Formula & Space group & Theory & Result \\
\hline
Mn2PtAuSb2 & R3m & r²SCAN with spin–orbit coupling & Pt orbital magnetic moment (spin quantization axis along c) 0.024 μ_B; orbital contribution to the Pt magnetic moment with spins oriented along the a axis 0.024 μ_B \\
GaCrVO6 & P42nm & r²SCAN with spin–orbit coupling & Cr orbital magnetic moment (spin quantization axis along c) -0.027 μ_B; V orbital magnetic moment (spin quantization axis along c) -0.003 μ_B; orbital contribution to the Cr magnetic moment with spins oriented along the a axis -0.030 μ_B; orbital contribution to the V magnetic moment with spins oriented along the a axis -0.001 μ_B \\